Calculated properties

* antifluorite Li2O: DFT (PBEsol) unit-cell volume 96.06 Å³, number of atoms in the cell 12
* GaAlP2 [I-42d]: r2SCAN meta-GGA unit cell volume 326.2 Å³, number of formula units Z 4, volume per atom 20.39 Å³
* LaCo2GeSi [I4mm]: r2SCAN meta-GGA volume of the unit cell 167.6 Å³, number of formula units Z 2
* cubic ZnCo2Se4 [Fd-3m]: r2SCAN+rVV10 unit cell volume (56 atoms) 1023 Å³
* ClO [P-1]: r2SCAN+D4 volume of the conventional unit cell 167.3 Å³, number of atoms in the cell 8
* orthorhombic SmFe2Al3 [Pbcm]: DFT (PBE) unit cell volume 403.4 Å³, number of atoms in the cell 24, volume per atom 16.81 Å³
* orthorhombic Ta2Ru3Pd3 [Pmmm]: r2SCAN meta-GGA cell volume (Z = 1) 118.1 Å³
* CdZn6O7 [Imm2]: DFT (PBEsol) unit cell volume 346.6 Å³, number of formula units Z 2
* trigonal Ag2Pb3 [P-3m1]: r2SCAN meta-GGA cell volume V 133.6 Å³, number of formula units Z 1
* orthorhombic MgCd4SSe4 [Imm2]: r2SCAN meta-GGA cell volume V 551.0 Å³, number of formula units Z 2
* AcHg2In [Cmcm]: r2SCAN+rVV10 unit cell volume (Z = 4) 441.9 Å³
* Be2Hg2ZnS5 [I-4m2]: DFT (PBEsol) cell volume V 382.9 Å³, number of atoms in the cell 20
* rhombohedral Ga2AlO4 [R3m]: r2SCAN meta-GGA unit cell volume (hexagonal axes) 940.0 Å³, number of atoms in the cell 84
* triclinic (O2)BiF6 [P-1]: r2SCAN+rVV10 unit cell volume (18 atoms) 242.5 Å³
* monoclinic GaSb [C2/m]: DFT (PBEsol) unit cell volume 230.2 Å³, number of atoms in the cell 8
* BaYLiSe3 [P21/m]: r2SCAN meta-GGA volume of the unit cell (12 atoms) 336.0 Å³, volume per atom 28.00 Å³
* trigonal RbHgBiBr6 [P312]: DFT (PBEsol) conventional cell volume 344.8 Å³, number of formula units Z 1
* antifluorite Be2B: rVV10 volume of the unit cell 95.16 Å³, number of formula units Z 4
* rhombohedral MoSn2S6 [R-3]: rev-vdW-DF2 cell volume (hexagonal axes) 583.5 Å³, number of atoms in the cell 27, volume per atom 21.61 Å³
* Mn4Se3S [P-43m]: r2SCAN+rVV10 conventional cell volume (8 atoms) 188.5 Å³
* rhombohedral ZnAl4As4S [R3m]: r2SCAN+D3(BJ)-ATM unit cell volume (hexagonal axes, Z = 3) 661.3 Å³
* Pb2Hf2ZrO8 [C2/m]: r2SCAN meta-GGA unit cell volume (Z = 2) 411.5 Å³
* rhombohedral Eu2PI [R-3m]: SevenNet-l3i5 (machine-learned potential) volume of the unit cell (hexagonal axes, 12 atoms) 389.7 Å³, volume per atom 32.47 Å³
* triclinic Sr8Al3 [P-1]: r2SCAN meta-GGA volume of the unit cell (22 atoms) 869.0 Å³
* cubic CaTcF6 [Fm-3m]: DFT (PBEsol) unit cell volume 576.1 Å³, number of formula units Z 4, volume per atom 18.00 Å³
* rhombohedral SrRh12B6 [R-3m]: r2SCAN meta-GGA cell volume V (hexagonal axes) 721.1 Å³, number of formula units Z 3, volume per atom 12.65 Å³
* tetragonal MgAuIn [P4_2/mmc]: r2SCAN meta-GGA unit cell volume (Z = 2) 134.9 Å³
* cubic CaTl3 [Pm-3m]: r2SCAN+rVV10 unit cell volume (Z = 1) 109.2 Å³
* trigonal Si2SbAs3O14 [P3]: SevenNet-0 (machine-learned potential) volume of the unit cell (Z = 1) 278.6 Å³
* trigonal PtSeTe [P3m1]: MACE-MPA-0 (machine-learned potential) unit cell volume (Z = 1) 71.64 Å³
* orthorhombic RhNiCuAl3 [Amm2]: r2SCAN meta-GGA unit-cell volume 151.9 Å³, number of formula units Z 2, volume per atom 12.66 Å³
* rhombohedral HgGaSSe [R3m]: rev-vdW-DF2 unit cell volume (hexagonal axes) 576.8 Å³, number of atoms in the cell 24